At the r2SCAN+U level, Sr3FeRhO7 [I4mm] shows a density ρ of 5.75 g cm⁻³.
At the HSE06+SOC level, electrons in ZnSnF6 [R-3] shows a maximum power factor divided by relaxation time at 300 K of 3.1 ×10¹⁰ W/(m K² s), a maximum power factor divided by relaxation time at 600 K of 8.6 ×10¹⁰ W/(m K² s) and a maximum power factor divided by relaxation time at 900 K of 15 ×10¹⁰ W/(m K² s).
According to HSE, C12H12BF2N3O [No. 2] has a calculated bandgap energy of 3.37 eV.
According to GGA-PBEsol, tetragonal scheelite BVO (under biaxial strain of -2% in the (001) plane) has a static dielectric constant of 42.5. In experiments on unstrained BiVO4 (C2/c), the static permittivity is 68 (ceramic, microwave frequency).